Simulation summary

LiAgSiF6 (space group #163) by r2SCAN+rVV10 → mass per unit volume 3.93 g/cm3, formation energy ΔEcp relative to the most competing phases 21 meV/atom, cohesive energy 4.59 eV atom⁻¹
La3Ir7Zn2 (space group R-3m) by r2SCAN → absorption cross section per unit volume of a small sphere in water from 400 to 700 nm 14 μm²/μm³, absorption cross section per unit volume of a small sphere in water from 700 to 1350 nm 3.2 μm²/μm³
CaIn2Se4 (space group #166) by an optimally tuned hybrid with spin-orbit coupling → calculated energy band gap 1.4 eV
Cu2Ga2SeS3 (space group C2), Cu on Ga's site, in the growth that favours it most by r2SCAN with HSE06 band edges (remark: further charges may be stable) → E_form at the VBM (q = -2) 2.38 eV
NbMnPd2 (space group #123) by r2SCAN → Js 0.35 T, spin polarization P at the Fermi energy -88 %
ScSbSe3 (space group #11), conduction electrons by HSE06+SOC → thermopower S with 1e+18 carriers/cm³ at 600 K -573 μV K⁻¹, thermopower S with 1e+19 carriers/cm³ at 600 K -375 μV K⁻¹, thermopower S with 1e+20 carriers/cm³ at 600 K -182 μV K⁻¹, thermopower S with 1e+21 carriers/cm³ at 600 K -56 μV K⁻¹
KTlBeCl4 (space group #11) by r2SCAN+rVV10 → potassium electric field gradient (Vzz) -1.38 ×10²¹ V/m², asymmetry parameter of the electric field gradient at K 0.64, size of the K NMR quadrupolar coupling CQ 2.01 MHz, frequency of the uppermost K NQR line 1.07 MHz, thallium electric field gradient (Vzz) 2.22 ×10²¹ V/m², asymmetry parameter of the electric field gradient at Tl 0.49
B1 strontium monosulfide, substitutional N impurity at the S site, at the defect's most favorable μ limit by r2SCAN+rVV10 with HSE06 band edges → E_form (EF at midgap) 1.41 eV
Sr2SiS4 (space group #62) by r2SCAN → energy separation between the two highest valence bands 0.00 eV
BaB5O7F3 (space group #36) by r2SCAN (remark: signs depend on the cell's orientation) → ionic contribution to the Pockels coefficient r51 0.68 pm/V, ionic contribution to the Pockels coefficient r13 0.34 pm/V, ionic contribution to the Pockels coefficient r33 -0.14 pm/V, ionic contribution to the Pockels coefficient r42 -0.09 pm/V, ionic contribution to the Pockels coefficient r23 0.20 pm/V
MnNi5 (space group #8) by r2SCAN → resistivity × MFP, worst axis 11.2 ×10⁻¹⁶ Ω m², current spin polarization 63 %
HfMoSn2S8 (space group C2/m) by vdW-DF3-opt2 → DOS within ~0.4 eV of EF 0.456 states/eV per atom
Si74H26 glass (1.986 g/cc) by r2SCAN+rVV10 (remark: a learned potential made the glass) → harmonic heat capacity at 500 K 0.977 J/(g K), harmonic heat capacity at 600 K 1.02 J/(g K)
CaBi2O4 (space group #12) by a fit to the RPA's screening (on r2SCAN's bands) → inverse screening length μ 1.30 Å⁻¹
RbKLaYO4 (space group #10) by CAM-B3LYP → bulk elastic modulus 79 GPa
V3CoGaSe8 (space group #160), substitutional P impurity at the Se site (next to 1 Ga and 3 V), 1/16 substitution by LDA (remark: doubtful: the average over energy may be far from the value at the Fermi level itself, and can even change the other way) → DOS within ~0.4 eV of EF 0.560 states/eV per atom, spin polarisation near the Fermi level -1.82 %